PtAu5 [Cmmm, No. 65], -3.6% isotropic strain within the (100) plane by HISS => mean atomic volume 16.7 Å³/atom